First-principles data

LaNi₂Si₂ (space group P4/nmm) | DFT-r2SCAN | calculated VBM–CBM gap 0.00 eV
Pb₃GeO₅ (space group P2₁) | DFT-HSE06 | calculated VBM–CBM gap 3.31 eV